* Y7ScO4 (C2): r²SCAN cell volume (24 atoms) 470.4 Å³
* tetragonal Be₂AlNbN₄ (I4̄): r²SCAN unit cell volume (Z = 2) 157.4 Å³
* monoclinic Hf₄Zr₂CO₂ (C2/m): vdW-DF2 unit cell volume (18 atoms) 302.4 Å³
* monoclinic HfLi₂Au₂Hg (Cm): HSE unit cell volume (12 atoms) 215.0 Å³
* rhombohedral rubidium dibromoiodide (RbIBr₂) (R3̄m): SCAN volume of the conventional unit cell (hexagonal axes) 451.5 Å³, number of atoms in the cell 12
* rhombohedral Sc₃In₃AlN₇ (R3m): GGA-PBEsol unit-cell volume (hexagonal axes, 42 atoms) 477.1 Å³
* rhombohedral WNbC₂ (R3̄m): PET-OMat-S (machine-learned potential) cell volume (hexagonal axes) 263.8 Å³, number of formula units Z 6
* Ga2O3 (Ia-3): r²SCAN volume of the conventional unit cell 795.2 Å³, number of formula units Z 16, volume per atom 9.940 Å³
* orthorhombic TiNbTa₂Si₈ (C222): GGA-PBE unit cell volume 700.3 Å³, number of formula units Z 4
* LaSnTaO6 (P4/mmm): r2SCAN+rVV10 cell volume 254.0 Å³, number of formula units Z 2
* trigonal Eu₂Bi₂S₅ (P3̄m1): r2SCAN+rVV10 volume of the conventional unit cell (Z = 1) 232.4 Å³, volume per atom 25.82 Å³
* Zr10IrSb5 (I422): r²SCAN unit cell volume (Z = 2) 696.6 Å³